First-principles data

When LaNi2Si2 in I4/mmm is calculated with PET-OMAD-S (machine-learned potential), the lowest optical phonon at the zone centre (negative if imaginary) is 118.0 cm⁻¹, the mean linear thermal expansion coefficient at 300 K is 12.01 10⁻⁶/K, the mean Grüneisen parameter at 300 K is 1.768, the heat capacity at constant pressure at 300 K is 116.10 J/(mol K) and the entropy at 298.15 K is 150.70 J/(mol K).
We ran DFT-PBEsol on RhPtIrAl3 in P4mm and found that its lowest optical phonon at the zone centre (negative if imaginary) is 59.30 cm⁻¹, its mean linear thermal expansion coefficient at 300 K is 10.23 10⁻⁶/K, its mean Grüneisen parameter at 300 K is 2.424, its heat capacity at constant pressure at 300 K is 139.44 J/(mol K) and its entropy at 298.15 K is 181.50 J/(mol K).
We ran PET-OMAD-S (machine-learned potential) on Sc3GaN4 in Pmmm and found that its lowest optical phonon at the zone centre (negative if imaginary) is 108.2 cm⁻¹, its mean linear thermal expansion coefficient at 300 K is 10.96 10⁻⁶/K, its mean Grüneisen parameter at 300 K is 2.232, its heat capacity at constant pressure at 300 K is 157.04 J/(mol K) and its entropy at 298.15 K is 138.16 J/(mol K).
We ran DFT-PBEsol on In3GaSb4 in I-42m and found that its lowest optical phonon at the zone centre (negative if imaginary) is 38.06 cm⁻¹, its mean linear thermal expansion coefficient at 300 K is 4.978 10⁻⁶/K, its mean Grüneisen parameter at 300 K is 0.551, its heat capacity at constant pressure at 300 K is 193.28 J/(mol K) and its entropy at 298.15 K is 346.00 J/(mol K).
We ran DFT (r2SCAN) on Pb3S2Se in P-3m1 and found that its lowest optical phonon at the zone centre (negative if imaginary) is 35.87 cm⁻¹, its mean linear thermal expansion coefficient at 300 K is 24.89 10⁻⁶/K, its thermal expansion coefficient across the c axis at 300 K is 25.46 10⁻⁶/K, its thermal expansion coefficient along the c axis at 300 K is 23.75 10⁻⁶/K, its mean Grüneisen parameter at 300 K is 2.847 and its heat capacity at constant pressure at 300 K is 155.40 J/(mol K).
When Sc2AlN3 in Immm is calculated with PET-OMAD-S (machine-learned potential), the lowest optical phonon at the zone centre (negative if imaginary) is 140.4 cm⁻¹, the mean linear thermal expansion coefficient at 300 K is 10.39 10⁻⁶/K, the mean Grüneisen parameter at 300 K is 2.246, the heat capacity at constant pressure at 300 K is 112.86 J/(mol K) and the entropy at 298.15 K is 90.18 J/(mol K).
We ran DFT (r2SCAN) on MgSnO3 in R32 and found that its lowest optical phonon at the zone centre (negative if imaginary) is 202.7 cm⁻¹, its mean linear thermal expansion coefficient at 300 K is 6.839 10⁻⁶/K, its mean Grüneisen parameter at 300 K is 1.264, its heat capacity at constant pressure at 300 K is 93.45 J/(mol K) and its entropy at 298.15 K is 79.55 J/(mol K).
When ZrRu2Ge in Fm-3m is calculated with DFT (r2SCAN), the lowest optical phonon at the zone centre (negative if imaginary) is 175.0 cm⁻¹, the mean linear thermal expansion coefficient at 300 K is 7.334 10⁻⁶/K, the mean Grüneisen parameter at 300 K is 1.946, the heat capacity at constant pressure at 300 K is 94.48 J/(mol K) and the entropy at 298.15 K is 119.08 J/(mol K).